Simulation summary

1. La6As2Se3S (C2/m, #12): r2SCAN+rVV10 permittivity at 633 nm (ε1) 2.7, permittivity at 633 nm (ε2) 1.5